{"formula": "ThUCl₈", "sg": "I-4", "xc": "r2SCAN+U", "remark": "the magnetic order is undecided", "total magnetic moment [μB/formula unit]": 2.0}
{"formula": "Zn₂AsP", "sg": "Pca2₁", "xc": "r²SCAN", "magnetic moment [μB per formula unit]": 0.00}
{"formula": "CaYCrO₄", "sg": "Aem2", "xc": "r2SCAN+U", "magnetic moment [μB/formula unit]": 0.00}
{"formula": "Zr₆P₂O", "sg": "C2/m", "xc": "DFT-LDA", "magnetic moment [μB per formula unit]": 0.00}
{"formula": "chromium sesquioxide (Cr₂O₃)", "sg": "R-3c", "xc": "GGA-PBE", "total spin moment [μB per formula unit]": 0.00}
{"formula": "CaBiMg₂₈Cr₂O₃₂", "sg": "Cm", "xc": "HSE", "remark": "the magnetic order is undecided", "net moment per formula unit [μB]": 1.00}
{"formula": "EuPd₅", "sg": "F-43m", "xc": "GGA-PBEsol", "remark": "another spin order may be lower", "net moment per formula unit [μB]": 6.52}
{"formula": "In2CS", "sg": "I-42d", "xc": "r²SCAN", "total spin moment per formula unit [μB]": 0.00}